DFT (r2SCAN) run on Ba₃RhAu (P2₁/m) finished: E_hull = 46 meV/atom, E_coh per atom = 3.40 eV atom⁻¹, DOS at EF = 0.82 per eV per atom, band-structure Sommerfeld coefficient γ_band = 9.70 mJ/(mol K²), ρ = 6.43 g/cm³, formation enthalpy with spin-orbit coupling = -0.406 eV atom⁻¹
DFT (r2SCAN) run on YAlSi₂ (P3̄m1) finished: E_hull = 13 meV/atom, E_coh per atom = 4.75 eV atom⁻¹, DOS at EF = 0.26 per eV per atom, band-structure Sommerfeld coefficient γ_band = 2.48 mJ/(mol K²), ρ = 3.63 g/cm³
DFT (r2SCAN) run on Hf₆RhIr₅ (C2/m) finished: E_hull = 3 meV/atom, E_coh per atom = 7.64 eV atom⁻¹, DOS at EF = 0.36 per eV per atom, band-structure Sommerfeld coefficient γ_band = 10.1 mJ/(mol K²), ρ = 16.59 g/cm³, formation enthalpy with spin-orbit coupling = -1.041 eV atom⁻¹
DFT (r2SCAN) run on K₃CdF₆ (P2₁/c) finished: E_hull = 20 meV/atom, E_coh per atom = 3.42 eV atom⁻¹, DOS at EF = 0.96 per eV per atom, band-structure Sommerfeld coefficient γ_band = 22.6 mJ/(mol K²), ρ = 3.19 g/cm³
DFT (r2SCAN) run on TiCu₂Au (F4̄3m) finished: E_hull = 81 meV/atom, E_coh per atom = 4.13 eV atom⁻¹, DOS at EF = 0.79 per eV per atom, band-structure Sommerfeld coefficient γ_band = 7.44 mJ/(mol K²), ρ = 10.86 g/cm³, formation enthalpy with spin-orbit coupling = -0.184 eV atom⁻¹
DFT (r2SCAN) run on Ta₂Ge (Pnma) finished: E_hull = 6 meV/atom, E_coh per atom = 6.98 eV atom⁻¹, DOS at EF = 0.33 per eV per atom, band-structure Sommerfeld coefficient γ_band = 2.31 mJ/(mol K²), ρ = 14.27 g/cm³, formation enthalpy with spin-orbit coupling = -0.396 eV atom⁻¹
DFT (r2SCAN) run on NbVGa (Imma) finished: E_hull = 73 meV/atom, E_coh per atom = 4.95 eV atom⁻¹, DOS at EF = 0.63 per eV per atom, band-structure Sommerfeld coefficient γ_band = 4.44 mJ/(mol K²), ρ = 7.72 g/cm³
DFT (r2SCAN) run on BaAu2Sn2 (P4/nmm) finished: E_hull = 0.0 meV/atom, E_coh per atom = 3.72 eV atom⁻¹, DOS at EF = 0.43 per eV per atom, band-structure Sommerfeld coefficient γ_band = 5.00 mJ/(mol K²), ρ = 9.70 g/cm³, formation enthalpy with spin-orbit coupling = -0.647 eV atom⁻¹
DFT (r2SCAN) run on Ni₈ZnP₂ (P1̄) finished: E_hull = 53 meV/atom, E_coh per atom = 4.46 eV atom⁻¹, DOS at EF = 0.63 per eV per atom, band-structure Sommerfeld coefficient γ_band = 16.3 mJ/(mol K²), ρ = 8.25 g/cm³
DFT (r2SCAN) run on CsK₃Na₈ (P3m1) finished: E_hull = 4 meV/atom, E_coh per atom = 0.99 eV atom⁻¹, DOS at EF = 0.56 per eV per atom, band-structure Sommerfeld coefficient γ_band = 16.0 mJ/(mol K²), ρ = 1.16 g/cm³
DFT (r2SCAN) run on Sr4CaSi3 (I4/mcm) finished: E_hull = 10 meV/atom, E_coh per atom = 3.41 eV atom⁻¹, DOS at EF = 0.15 per eV per atom, band-structure Sommerfeld coefficient γ_band = 2.80 mJ/(mol K²), ρ = 3.14 g/cm³
DFT (r2SCAN) run on YNiSn₂ (Cmcm) finished: E_hull = 60 meV/atom, E_coh per atom = 4.36 eV atom⁻¹, DOS at EF = 0.41 per eV per atom, band-structure Sommerfeld coefficient γ_band = 3.84 mJ/(mol K²), ρ = 7.31 g/cm³, formation enthalpy with spin-orbit coupling = -0.540 eV atom⁻¹
DFT (r2SCAN) run on TiPd₄ (I4/m) finished: E_hull = 76 meV/atom, E_coh per atom = 4.70 eV atom⁻¹, DOS at EF = 1.00 per eV per atom, band-structure Sommerfeld coefficient γ_band = 11.85 mJ/(mol K²), ρ = 10.55 g/cm³
DFT (r2SCAN) run on LaMgPd₆ (P4/mmm) finished: E_hull = 25 meV/atom, E_coh per atom = 4.40 eV atom⁻¹, DOS at EF = 0.70 per eV per atom, band-structure Sommerfeld coefficient γ_band = 13.28 mJ/(mol K²), ρ = 9.83 g/cm³
DFT (r2SCAN) run on HfRhCuIn (F-43m) finished: E_hull = 47 meV/atom, E_coh per atom = 5.02 eV atom⁻¹, DOS at EF = 0.55 per eV per atom, band-structure Sommerfeld coefficient γ_band = 5.16 mJ/(mol K²), ρ = 11.57 g/cm³, formation enthalpy with spin-orbit coupling = -0.500 eV atom⁻¹
DFT (r2SCAN) run on Ti₂Fe₃Sn₂ (R3m) finished: E_hull = 85 meV/atom, E_coh per atom = 4.39 eV atom⁻¹, DOS at EF = 0.70 per eV per atom, band-structure Sommerfeld coefficient γ_band = 11.55 mJ/(mol K²), ρ = 7.26 g/cm³, formation enthalpy with spin-orbit coupling = -0.125 eV atom⁻¹
DFT (r2SCAN) run on Ag₉In₂Ga (P4/mmm) finished: E_hull = 22 meV/atom, E_coh per atom = 2.81 eV atom⁻¹, DOS at EF = 0.32 per eV per atom, band-structure Sommerfeld coefficient γ_band = 9.0 mJ/(mol K²), ρ = 9.83 g/cm³
DFT (r2SCAN) run on Sc₄Co₂Pt (R3̄m) finished: E_hull = 133 meV/atom, E_coh per atom = 4.95 eV atom⁻¹, DOS at EF = 0.57 per eV per atom, band-structure Sommerfeld coefficient γ_band = 9.31 mJ/(mol K²), ρ = 6.56 g/cm³, formation enthalpy with spin-orbit coupling = -0.482 eV atom⁻¹
DFT (r2SCAN) run on Sr₃Ge₂Si₂ (Immm) finished: E_hull = 37 meV/atom, E_coh per atom = 3.77 eV atom⁻¹, DOS at EF = 0.50 per eV per atom, band-structure Sommerfeld coefficient γ_band = 8.33 mJ/(mol K²), ρ = 4.21 g/cm³
DFT (r2SCAN) run on NiRh5In6 (P2/m) finished: E_hull = 30 meV/atom, E_coh per atom = 4.29 eV atom⁻¹, DOS at EF = 0.35 per eV per atom, band-structure Sommerfeld coefficient γ_band = 10.0 mJ/(mol K²), ρ = 10.73 g/cm³
DFT (r2SCAN) run on Y2Ru5SnB2 (P4/mbm) finished: E_hull = 4 meV/atom, E_coh per atom = 6.03 eV atom⁻¹, DOS at EF = 0.76 per eV per atom, band-structure Sommerfeld coefficient γ_band = 17.8 mJ/(mol K²), ρ = 9.33 g/cm³, formation enthalpy with spin-orbit coupling = -0.491 eV atom⁻¹
DFT (r2SCAN) run on CeRu₂SiC (Cmcm) finished: E_hull = 0.0 meV/atom, E_coh per atom = 6.41 eV atom⁻¹, DOS at EF = 0.63 per eV per atom, band-structure Sommerfeld coefficient γ_band = 7.40 mJ/(mol K²), ρ = 8.19 g/cm³
DFT (r2SCAN) run on Tb₂Rh₃Si₅ (C2/c) finished: E_hull = 0.0 meV/atom, DOS at EF = 0.38 per eV per atom, band-structure Sommerfeld coefficient γ_band = 9.0 mJ/(mol K²), ρ = 7.82 g/cm³
DFT (r2SCAN) run on La2Rh4ZnSb3 (P-4m2) finished: E_hull = 0.0 meV/atom, E_coh per atom = 4.78 eV atom⁻¹, DOS at EF = 0.50 per eV per atom, band-structure Sommerfeld coefficient γ_band = 11.8 mJ/(mol K²), ρ = 8.88 g/cm³, formation enthalpy with spin-orbit coupling = -0.906 eV atom⁻¹